DFT results

BaCu2P2 (I4/mmm) by MACE-MPA-0 (machine-learned potential) → lowest zone-center optical phonon frequency (negative if imaginary) 20.46 cm⁻¹
Na2Tl2Cl7 (C2/m) by r²SCAN+rVV10 → energy above the hull (EAH) 131 meV/atom, E_coh 2.75 eV atom⁻¹, mass density 3.48 g/cm^3, ΔH_f (incl. SOC) -1.261 eV atom⁻¹
tetragonal SrGa4 (112)/orthorhombic TaNi3 (010) junction by r²SCAN+rVV10 → separation work 3.50 J/m², d_min (film–substrate) 2.32 Å, work function difference (film minus the substrate) -0.91 eV
Pa2CoC2 (I4/mmm) by r2SCAN → Co-projected spin moment magnitude from a calculation with spin-orbit coupling 1.10 μ_B
neodymium metaborate (C2/c), C_{O}, 8f site at (0.1, 0.31, 0.99) by r²SCAN with HSE06 band edges (remark: further charges may be stable) → ZPL for capture of a valence-band hole (initial charge state -2) 4.09 eV, relaxation energy for hole capture in charge state -2 1.11 eV, average phonon energy ⟨ħω⟩ for hole trapping at a defect of charge -2 110 meV, lower bound on the electron–phonon coupling strength (Huang–Rhys S) for hole capture at defect charge -2 10.0, classical barrier ΔE_b for non-radiative hole capture in the -2 charge state 2.01 eV, PL band maximum ħω_max for radiative capture of a VBM hole in charge state -2 2.98 eV
Co4PtAl5 (P4/mmm), +3.38% shear strain between [110] and [001] by r2SCAN → mean nearest-neighbor separation 2.436 Å, d_min(Pt–first shell) 2.617 Å, longest Pt bond length in the first coordination shell 2.805 Å
Cs2MoOF5 (I4mm), -3.6% biaxial strain in the (001) plane, other dimensions held by mBJ → net magnetization 0.1 μB/atom
TbReCo (Cmcm) by r2SCAN → rigidity modulus 50 GPa, Young's modulus 133 GPa
TlZnInI4 (P21/m) by r²SCAN+rVV10 → avg. Bader charge (Tl) 0.62 e, avg. Bader charge (Zn) 0.79 e, avg. Bader charge (In) 0.68 e, avg. Bader charge (I) -0.52 e
a-Si60N13H27 (1.966 g/cm3) by r²SCAN+rVV10 (remark: a learned potential made the glass) → harmonic specific heat at 500 K 1.03 J g⁻¹ K⁻¹, harmonic specific heat at 600 K 1.09 J g⁻¹ K⁻¹
RbNbOCl4 (C2) by r²SCAN+rVV10 → computed energy gap 2.9 eV
HfRuB4 (Cmmm) by r2SCAN → closest B–B contact distance 1.68 Å, nearest-neighbour Ru–B distance 2.20 Å, nearest-neighbour Hf–B distance 2.54 Å
BiMg2VO6 (Pnma) by PBE+U → electronic part of the relative permittivity (ε_el) 3.98
RbSbClF3 (Pbca) by r2SCAN → mass density 3.89 g/cm^3, energy above the convex hull of competing phases -5 meV/atom, E_coh 3.65 eV atom⁻¹
Ag2Cu2TiS4 (I-42m) by r2SCAN (remark: signs depend on the cell's orientation) → ionic Pockels tensor component r63^ion 0.71 pm/V, ionic Pockels tensor component r41^ion 2.06 pm/V
Li3IrO4 (Cmmm) by OFR2 (remark: not the ground state) → net magnetization 0.2 μB/atom